At the OFR2 level, TiW2Al6 (C222) shows a volume of the conventional unit cell of 278.2 Å³, a number of formula units Z of 2 and a volume per atom of 15.46 Å³.
According to HSE06+D3, RuOCl4 (I4) has a cell volume V (12 atoms) of 286.6 Å³ and a volume per atom of 23.88 Å³.
At the r2SCAN level, Fe5SiB2 (I4/mcm) shows a cell volume V (Z = 4) of 315.8 Å³.
According to SG4, tetragonal BiSO (I4/mmm, tetragonal) has a volume of the unit cell (Z = 4) of 220.8 Å³ and a volume per atom of 18.40 Å³.
At the MS1 level, rhombohedral Ba<sub>2</sub>CuAu (R3m, rhombohedral) shows a volume of the unit cell (hexagonal axes, 12 atoms) of 458.9 Å³.
At the r2SCAN+D4 level, orthorhombic Sb<sub>2</sub>Te<sub>3</sub> (Pnma, orthorhombic) shows a cell volume V of 681.4 Å³, a number of formula units Z of 4 and a volume per atom of 34.07 Å³.
According to PET-OMat-S (machine-learned potential), cubic Na<sub>3</sub>SbSe<sub>4</sub> has a volume of the unit cell of 432.1 Å³ and a number of formula units Z of 2.
At the PET-OMat-S (machine-learned potential) level, rhombohedral CoAl (R-3m, rhombohedral) shows a cell volume V (hexagonal axes) of 74.17 Å³ and a number of formula units Z of 3.
At the MS-PBEl level, PdAuAgCu (P4mm) shows a volume of the unit cell of 60.18 Å³ and a number of atoms in the cell of 4.
At the PBEsol level, monoclinic Rb<sub>4</sub>ZnHgCl<sub>8</sub> (Pm, monoclinic) shows a cell volume of 445.5 Å³ and a number of atoms in the cell of 14.
According to r2SCAN, hexagonal LaRu<sub>3</sub>B<sub>2</sub> (P6/mmm, hexagonal) has a unit cell volume of 81.42 Å³ and a number of formula units Z of 1.
According to PET-OMAD-S+D3(BJ) (machine-learned potential), β-SbO<sub>2</sub> (C2/c, monoclinic) has a unit cell volume of 297.6 Å³, a number of atoms in the cell of 24 and a volume per atom of 12.40 Å³.
According to MS-B86bl, hexagonal SrAuAs (P6<sub>3</sub>/mmc, hexagonal) has a cell volume V of 151.4 Å³, a number of atoms in the cell of 6 and a volume per atom of 25.23 Å³.
At the PET-OMat-S (machine-learned potential) level, monoclinic GeSi<sub>2</sub>N<sub>4</sub> (P2<sub>1</sub>/m, monoclinic) shows a unit cell volume of 158.0 Å³ and a number of formula units Z of 2.
According to PET-OMat-S (machine-learned potential), Ti4FeRh (P4/mmm) has a cell volume V (Z = 1) of 88.77 Å³.
At the PBE level, monoclinic Ti<sub>5</sub>Ni<sub>2</sub>PdSi<sub>8</sub> (Pm, monoclinic) shows a cell volume V of 229.1 Å³ and a number of atoms in the cell of 16.
At the r2SCAN level, tetragonal Er<sub>2</sub>SbO<sub>2</sub> (I4/mmm, tetragonal) shows a unit cell volume of 191.8 Å³ and a number of atoms in the cell of 10.
At the PBEsol level, orthorhombic Cd<sub>8</sub>SSe<sub>2</sub>Te<sub>5</sub> (Pmm2, orthorhombic) shows a unit-cell volume (16 atoms) of 502.0 Å³.
According to r2SCAN, orthorhombic WVN<sub>2</sub> (Pmm2, orthorhombic) has a cell volume V (4 atoms) of 37.74 Å³.
At the PBEsol level, orthorhombic AlB<sub>2</sub>PAs<sub>2</sub> (Imm2, orthorhombic) shows a cell volume V (12 atoms) of 187.3 Å³.
According to r2SCAN+U, monoclinic Cs<sub>3</sub>NiO<sub>2</sub>(O<sub>2</sub>)<sub>2</sub> (C2, monoclinic) has a volume of the conventional unit cell (40 atoms) of 1097 Å³.
According to PBEsol, triclinic HfZr<sub>7</sub>O<sub>16</sub> (P1, triclinic) has a conventional cell volume (24 atoms) of 278.8 Å³.
At the MS0 level, O<sub>6</sub>Rb<sub>2</sub>RuSc (Fm-3m) shows a volume of the unit cell of 531.1 Å³ and a number of atoms in the cell of 40.
According to PBE, orthorhombic Lu<sub>3</sub>V<sub>2</sub>Si<sub>3</sub> (Cmcm, orthorhombic) has a volume of the unit cell of 602.2 Å³ and a number of atoms in the cell of 32.